{"formula": "α-Hf", "case": "[0001]–[11-20] shear strain: +3%", "xc": "DFT-r2SCAN", "lowest ω_opt(Γ) (< 0 if imaginary) [cm^-1]": 82.11}
{"formula": "GdHSe", "sg": "P-6m2, No. 187", "xc": "DFT-r2SCAN", "mass per unit volume [g/cm3]": 7.63, "energy above the lowest-energy combination of other phases [meV/atom]": -103, "E_coh [eV per atom]": 4.60}
{"formula": "CoTi2", "sg": "Fm-3m", "xc": "PW91", "N(E) within ~0.2 eV of EF [states/eV per atom]": 0.948, "Fermi velocity averaged over the Fermi surface [10⁵ m/s]": 2.813}
{"formula": "LiIn2", "sg": "Cmcm", "xc": "DFT-r2SCAN", "mass per unit volume [g/cm3]": 5.72, "energy above the lowest-energy combination of other phases [meV/atom]": 9, "E_coh [eV per atom]": 2.39, "DOS(EF) [per eV per atom]": 0.15}
{"formula": "CuSrGe", "sg": "P-6m2, No. 187", "xc": "DFT-r2SCAN", "E_f [eV per atom]": -0.46}
{"formula": "TlLiRb2F6", "sg": "Fm-3m, No. 225", "xc": "DFT-HSE06", "E_f [eV per atom]": -2.54}
{"formula": "stibiocolumbite (SbNbO4)", "case": "-0.5% isotropic strain within the (001) plane", "xc": "DFT-r2SCAN", "εs": 63.6}
{"formula": "Fe4Bi3YO12", "sg": "Pm, No. 6", "xc": "r2SCAN+U", "largest atomic magnetic moment [μ_B]": 3.79, "saturation magnetisation μ_0M_s [T]": 0.00, "energy change from FM to the most stable non-FM ordering [meV per magnetic atom]": -146}
{"formula": "Pt2PrCs", "sg": "R-3m, No. 166", "xc": "DFT-r2SCAN", "mass per unit volume [g/cm3]": 8.61, "energy above the lowest-energy combination of other phases [meV/atom]": 320}
{"formula": "As4Te3S3", "sg": "P-1, No. 2", "xc": "r2SCAN+rVV10", "mass per unit volume [g/cm3]": 4.77, "E_coh [eV per atom]": 2.99}
{"formula": "GaTeCl", "sg": "Pnnm, No. 58", "case": "two-dimensional crystal, 1-layer", "xc": "HSE06+D3(BJ)-ATM", "surface ionisation energy [eV]": 7.14}
{"formula": "Nb2C", "sg": "P-3m1, No. 164", "xc": "DFT-r2SCAN", "width of the spectral range with hyperbolic behavior [eV]": 0.00, "C*ab": 2, "lightness L*": 77, "a* (CIE 1976 L*a*b*)": 0.00, "b* component in CIE L*a*b* color space": 2, "lowest plasma energy ħω_p over all polarisations [eV]": 3.09}